Calculated properties

formula  symmetry  case  method  remark  result  measured
base-centered orthorhombic (BCO) TiNi  -  -  DFT-r2SCAN  -  lattice constant a 2.898 Å; lattice constant b 9.373 Å; lattice constant c 3.980 Å; density 6.547 g/cm³; mean distance to the nearest neighbour 2.519 Å; shortest distance from Ni to its first shell of neighbours 2.519 Å  TiNi (austenite, Pm-3m): density 6.45 g/cm³
Ba2Ge  Pnma  holes  HSE06 with spin–orbit coupling  -  highest power factor over relaxation time (with a coefficient of at least 100 microvolt per K, 300 K) 3.8 ×10¹⁰ W/(m K² s)  -
orthorhombic palladium disulfide  -  -  HSEsol  -  formation energy -0.43 eV/atom  formation enthalpy -19.4 kcal/mol (298 K)
trigonal BaZn2As2 (barium zinc arsenide)  P-3m1, trigonal  -  r²SCAN shifted to the HSE06 gap  -  refractive index at 589 nm (across c) 4.19; refractive index at 589 nm (along c) 4.28  -
trigonal AlSi6 (aluminum silicide)  P-3m1, trigonal  -  DFT-r2SCAN  -  density 2.29 g/cm³; energy above competing phases 103 meV/atom; cohesive energy 4.41 eV/atom; states at Fermi level 0.14 per eV per atom  -
Zr0.5Ti0.5S3  P21/m, monoclinic  statistically disordered mixed crystal  DFT-HSE06  -  computed band gap 1.51 eV  -
MgPtAu2O4  P2/m  holes  r²SCAN with spin–orbit coupling  The undoped crystal's own electrons and holes change the coefficient by 10 μV/K or more up to 10¹⁹ per cm³ at 300 K, up to 10¹⁹ at 600 K and up to 10²⁰ at 900 K, and the second set's often at heavier doping and lower temperature too. Those values hang on the gap, and on giving electrons and holes the same relaxation time. r2SCAN usually makes a gap too narrow. HSE06 gives these bands a gap of 0.75 eV  highest power factor over relaxation time (with a coefficient of at least 100 microvolt per K, 600 K) 11 ×10¹⁰ W/(m K² s); highest power factor over relaxation time (with a coefficient of at least 100 microvolt per K, 900 K) 26 ×10¹⁰ W/(m K² s)  -
triclinic FrHfCl14 (francium hafnium chloride)  P1, triclinic  -  r²SCAN+rVV10  -  states at Fermi level with spin-orbit coupling 0.50 per eV per atom  -